DFT results

With Stillinger-Weber (force field), we obtain for Cd5SSe4 (I-4m2) a conventional cell volume of 541.9 Å³ and a number of formula units Z of 2.